DFT results

* (100)-oriented copper(II) tantalate surface (space group P-1), 7.3 Å slab: DFT-PBEsol (remark: not the ground state) γ_surf 0.78 J/m2
* (001)-oriented In5Se8 surface (space group P-42m): DFT-r2SCAN γ_surf 0.04 J/m2
* (10-11)-oriented Fe9Zr2Er surface (space group R-3m): DFT-r2SCAN γ_surf 2.30 J/m2
* (011)-oriented SnZrK2Te4 surface (space group P2/c): r2SCAN+rVV10 γ_surf 0.38 J/m2
* Ba2AuP (space group R-3m), (11-20) surface, 18.5 Å film: DFT-r2SCAN γ_surf 0.62 J/m2
* (0001)-oriented lithium borocarbide surface (space group P6_3/mmc): DFT-r2SCAN (remark: may be polar) γ_surf 2.09 J/m2
* (10-13)-oriented Ta2Mn4O9 surface (space group P-3c1): r2SCAN+U γ_surf 1.01 J/m2
* Lu6MgPt7 (space group R-3), (10-11) surface: DFT-r2SCAN γ_surf 1.38 J/m2
* (110)-oriented Ir3Ba2O8 surface (space group C2/m), 5.6 Å slab: DFT-r2SCAN γ_surf 0.74 J/m2
* (101)-oriented mercurous molybdate surface (space group P2_1/c): DFT-r2SCAN γ_surf 0.29 J/m2
* HfI2 (space group P63/mmc), (0001) surface: r2SCAN+rVV10 γ_surf 0.16 J/m2
* (10-11)-oriented hexagonal Laves phase Ru2Sc surface, terminated by a half layer of Ru over ScRu: DFT-r2SCAN γ_surf 2.34 J/m2
* (001)-oriented Hf6C5O surface (space group C2/m), terminated by a half layer of C2O over 3 Hf: DFT-r2SCAN γ_surf 3.12 J/m2
* (100)-oriented HfY2P3 surface (space group I4/mmm), 11.6 Å slab: HSE03 (remark: doubtful: it includes the strain energy of another functional's geometry) γ_surf 1.50 J/m2
* Cs5Bi2 (space group R-3m), (10-11) surface: DFT-r2SCAN (remark: perhaps lowered by a distortion) γ_surf 0.16 J/m2
* (321)-oriented InSb3O6 surface (space group Ia-3): r2SCAN+rVV10 (remark: perhaps lowered by a distortion) γ_surf 0.16 J/m2
* (001)-oriented Nb3Ti2N5 surface (space group C2/m), 9.7 Å slab: DFT-HSE06 (remark: doubtful: it includes the strain energy of another functional's geometry) γ_surf 1.87 J/m2
* (100)-oriented ZnCu2Sr2 surface (space group Immm), 4.2 Å slab: r2SCAN+SOC (remark: doubtful: it includes the strain energy of another functional's geometry) γ_surf 0.64 J/m2
* SrCaI4 (space group P212121), (111) surface: r2SCAN+rVV10 γ_surf 0.30 J/m2
* Ba3GaGe3 (space group Imm2), (001) surface: DFT-r2SCAN γ_surf 0.30 J/m2
* LiYbO2 (space group I41/amd), (101) surface, ending in Li2O2 over Yb2O: DFT-r2SCAN γ_surf 0.93 J/m2
* (301)-oriented RhYO3 surface (space group Pnma): DFT-r2SCAN (remark: may be polar) γ_surf 1.96 J/m2
* (321)-oriented Cu3AgO2 surface (space group I4_132): r2SCAN+U (remark: may be polar) γ_surf 0.89 J/m2
* Ba4PdAs2 (space group Cc), (11-2) surface: r2SCAN+rVV10 (remark: may be polar) γ_surf 0.68 J/m2
* AgScSe2 (space group R3m), (10-11) surface: DFT-r2SCAN γ_surf 0.46 J/m2
* LiScTe2 (space group P-3m1), (01-12) surface: r2SCAN+rVV10 γ_surf 0.50 J/m2
* CoCu2Al2 (space group I4mm), (110) surface, 8.4 Å film: DFT-PBEsol γ_surf 1.54 J/m2
* (001)-oriented Cu3Ag surface (space group Imma), 22.1 Å slab: DFT-r2SCAN γ_surf 1.11 J/m2
* (40-1)-oriented Ag4La3Si2 surface (space group C2/m), terminated by Ag over AgSi: DFT-r2SCAN γ_surf 0.89 J/m2
* (101)-oriented ZnNb4Si surface (space group P4/mcc), 7.8 Å slab: DFT-PBEsol γ_surf 2.55 J/m2
* NaSO4 (space group P-1), (001) surface, 5.8 Å film: r2SCAN+D3(BJ) γ_surf 0.36 J/m2
* (01-15)-oriented InSbSe surface (space group P-3m1): DFT-r2SCAN γ_surf 0.38 J/m2